DFT results

r²SCAN with spin–orbit coupling gives electrons as charge carriers in AgCuCdGeSe4 (space group I-4) (remark: The undoped crystal's own electrons and holes change the coefficient by 10 μV/K or more up to 10¹⁸ per cm³ at 600 K and up to 10¹⁹ at 900 K, and the second set's often at heavier doping and lower temperature too. Those values hang on the gap, and on giving electrons and holes the same relaxation time. r2SCAN usually makes a gap too narrow. HSE06 gives these bands a gap of 0.76 eV) a peak τ-scaled power factor σS²/τ at 300 K of 0.68 ×10¹⁰ W/(m K² s), a peak τ-scaled power factor σS²/τ at 600 K of 3.3 ×10¹⁰ W/(m K² s) and a peak τ-scaled power factor σS²/τ at 900 K of 9.2 ×10¹⁰ W/(m K² s).

r²SCAN with independent particles and HSE06's gap, at long wavelengths predicts that spinel ZnIn2O4 (space group Fd-3m) (gap: HSE06, wavelength: 532, thickness: 500) has a long-wavelength refractive index (IPA) of 1.97 and a static birefringence Δn (IPA) of 0.000.

r²SCAN+rVV10 gives 1:2 ordered perovskite Ba3MgTa2O9 a volumetric mass density of 7.69 g/cm³, an energy above the lowest-energy combination of other phases of -81 meV atom⁻¹ and an atomisation energy per atom of 6.77 eV/atom. As measured, Ba3MgTa2O9 (P-3m1) has a density of 7.637 g/cm³ (hexagonal perovskite, ceramic, X-ray density).

MACE-MPA-0 (machine-learned potential) gives FePt4Pd3 (space group I4/mmm) a heat of formation of -0.1 eV/atom.

HISS predicts that the (10-10) surface of ScCuGe (space group P-62m) (16.7 Å film) has a workfunction of 3.0 eV.

PBEsol predicts that NbAsO5 (space group P4/n) has a softest optical mode frequency at q = 0 (negative if unstable) of 91.60 cm-1.

MS-B86bl predicts that TiBrClI2 (space group Cmmm) (1:1 superlattice) (remark: doubtful) has a hole effective mass m_h* harmonically averaged over directions of 1.346 m₀.

LDA gives YAlO2S (space group P4mm) a softest optical mode frequency at q = 0 (negative if unstable) of 213.6 cm-1.

PBEsol gives SrCuIn2Ge (space group I4mm) (on the lattice of SrAuIn2Ge) a DOS within ~0.2 eV of E_F of 0.242 states/eV per atom, a polarization-averaged intraband plasma energy of 4.257 eV, an in-plane Drude plasma frequency of 4.883 eV, a Drude ħω_p (c-axis component) of 2.584 eV, a direction-averaged ρλ of 24.48 10⁻¹⁶ Ω m² and a resistivity–mean free path product in the basal plane of 18.89 10⁻¹⁶ Ω m².

r2SCAN gives YPt8 (space group I4/mmm) a 4d orbital population per Y atom (occupied states) of 2.2, a centroid of the occupied Y 4d PDOS (E_F = 0) of -3.45 eV, a 5d orbital population per Pt atom (occupied states) of 9.0 and a centroid of the occupied Pt 5d PDOS (E_F = 0) of -3.15 eV.

r2SCAN predicts that Ba3MgGe2O8 (space group P-3) has a bulk modulus K of 91 GPa.

r²SCAN+U gives MgNi2O4 (space group I41/amd) a square root of the c-axis mean-square displacement (MSD) of Mg at 298 K of 0.070 Å, a r.m.s. amplitude of thermal vibration of Mg transverse to the c-axis at T = 298 K of 0.073 Å, a square root of the c-axis mean-square displacement (MSD) of Ni at 298 K of 0.064 Å, a r.m.s. amplitude of thermal vibration of Ni transverse to the c-axis at T = 298 K of 0.057 Å, a square root of the c-axis mean-square displacement (MSD) of O at 298 K of 0.077 Å and a r.m.s. amplitude of thermal vibration of O transverse to the c-axis at T = 298 K of 0.071 Å.

r2SCAN predicts that Ni9GaAs2 (space group P4/mmm) has an average QTAIM atomic volume of Ni of 10.5 Å3, an average QTAIM atomic volume of Ga of 11.1 Å3 and an average QTAIM atomic volume of As of 13.8 Å3.

optB86b-vdW predicts that Ba2SmInSe5 (space group Cmc21) has a heat of formation of -1.7 eV/atom.

HSE06 gives Bi2IrO6 (space group Pc) a minimum electron effective mass m*_e,min over all directions of 0.53 m₀, a conduction-band effective mass along the heaviest axis of 29 m₀, an electron effective mass m_n* (density of states) of 1.5 m₀, a N_C (300 K) of 4.8e+19 cm⁻³, an effective mass of holes of 1.8 m₀ and a minimum hole effective mass over all directions of 1.0 m₀.

r²SCAN+rVV10 predicts that AgMo6Se6 (space group C2/m) has an interband ε_2 at 0.5 eV of 1.8, an interband ε_2 at 0.75 eV of 2.1, an interband ε_2 at 1 eV of 1.8, an interband ε_2 at 1.25 eV of 1.8, an interband ε_2 at 1.5 eV of 4.7 and an interband ε_2 at 2 eV of 8.6.